DFT results

compound & symmetry & system & method & remark & result & observed \\
\hline
monoclinic SbAs$_2$P & Pm, monoclinic & - & HSE06 & - & computed band gap of the monolayer 1.34 eV & - \\
hexagonal KAs$_4$O$_6$(N$_3$) & P6/mmm, hexagonal & hole-type charge carriers & HSE06 with spin–orbit coupling & - & S at carrier concentration 1e+18 cm⁻³ and T = 300 K 685 uV/K; S at carrier concentration 1e+19 cm⁻³ and T = 300 K 487 uV/K; S at carrier concentration 1e+20 cm⁻³ and T = 300 K 291 uV/K; S at carrier concentration 1e+21 cm⁻³ and T = 300 K 107 uV/K & - \\
Cu$_{2}$RhCoSc$_{4}$ & R-3m, #166 & - & r2SCAN with spin–orbit coupling & - & μ$_{orb}$ of Co (spins ∥ c) 0.047 μ_B; μ$_{orb}$ of Rh (spins ∥ c) 0.005 μ_B; orbital magnetic moment of cobalt with spins along the a axis 0.048 μ_B; orbital magnetic moment of rhodium with spins along the a axis 0.004 μ_B & - \\
hafnium-silicon-oxygen glass (16.7 at.% Hf, 16.7 at.% Si and 66.7 at.% O) & - & As-for-Si substitution (AsSi), mean over sites & HSE06 & this method failed its lab check; a learned potential made the glass & trap level E$_t$ − E$_v$ (0/+1) 3.68 eV; trap depth E$_c$ − E$_t$ (0/+1) 2.26 eV; trap level E$_t$ − E$_v$ (-1/0) 1.93 eV; trap depth E$_c$ − E$_t$ (-1/0) 4.01 eV; trap level E$_t$ − E$_v$ (-1/+1) 2.81 eV; trap depth E$_c$ − E$_t$ (-1/+1) 3.13 eV & - \\
orthorhombic YMgScS$_4$ & Imma, orthorhombic & - & r2SCAN with spin–orbit coupling & - & spin-orbit split-off energy 0.094 eV; valence-band spin-splitting energy 0.00 meV; linear spin-splitting coefficient for holes 0.00 eV Å; conduction-band spin splitting 0.00 meV; SOC-induced spin-splitting parameter α (conduction band) 0.00 eV Å & - \\
trigonal Bi$_4$Sb$_2$SeTe$_8$ & P3m1, trigonal & neutral vacancy on the Bi sublattice (VBi) (site 2 of 4), 45-atom cell & r2SCAN+D3(BJ) & doubtful: the moment doesn't fit the electron count, so bands are partly filled on this k-mesh & computed largest spacing between adjacent energy levels near the Fermi level 0.259 eV; computed HOMO-LUMO gap 0.000 eV & - \\
Ag & - & - & r²SCAN & - & relative increase in electrical resistivity with temperature at 300 K 0.35 % per K; volume resistivity at 77 K 0.34 micro-ohm cm; resistivity of a 8 nm nanowire along the most favorable of the three axes at 300 K 13 micro-ohm cm; current-weighted electron mean free path at 300 K 49 nm; Drude momentum relaxation time at 300 K 32 fs; electronic thermal conductivity κ$_e$ at 300 K estimated using the Wiedemann-Franz law 410 W m⁻¹ K⁻¹ & - \\
Ga$_x$Mn$_{1-x}$Sb (x = 0.867) & F$\bar{4}$3m, cubic & random substitutional alloy & r2SCAN+rVV10 & - & heat of mixing 8.1 meV per atom; regular-solution interaction parameter 0.140 eV per shared site; net spin magnetic moment per atom 0.27 μB/atom; ρ$_{calc}$ 5.51 g/cc; excess volume over the linear Vegard interpolation between end members 0.1 % & - \\
β-In$_2$S$_3$ & - & Ga-for-In substitution (GaIn) (site 1 of 3), 1 in 16 & HSE06 & - & computed largest spacing between adjacent energy levels near the Fermi level 1.864 eV; computed HOMO-LUMO gap 1.864 eV & undoped In2S3 (β, I41/amd): band gap 2.0 eV (direct) \\
triclinic Ag$_2$CuRhCl$_6$ & P1, triclinic & - & r2SCAN+rVV10 shifted to the HSE06 gap & - & computed excess of the optical onset over the energy gap 0.23 eV; absorption threshold for vertical transitions at α = 10 μm⁻¹ 2.57 eV; linear absorption coefficient (direct transitions, 589 nm) 0.00 per μm; η$_{max}$ of an ideal 0.5 μm thick solar cell (direct transitions only) 11.9 % & - \\
orthorhombic NbNiRh & Amm2, orthorhombic & - & r²SCAN & - & Drude plasma energy ħΩ_p 3.88 eV; Fermi-surface rms average of v$_F$ 3.98 ×10⁵ m/s; ρ$_{0λ}$ product 13.7 ×10⁻¹⁶ Ω m²; minimum plasma energy ħω_p 2.18 eV; Drude plasma energy (maximum over directions) 4.88 eV; product of resistivity and electron mean free path along the most favourable axis 9.08 ×10⁻¹⁶ Ω m² & - \\
orthorhombic Ni$_2$Pd$_6$Cu & Fmmm, orthorhombic & - & r²SCAN & - & cell volume per atom 13.8 Å³ per atom & - \\